Computed values

SevenNet-0 (machine-learned potential) gives rhombohedral cobalt sesquiselenide in R-3c a conventional cell volume (hexagonal axes) of 498.0 Å³ and a number of formula units Z of 6.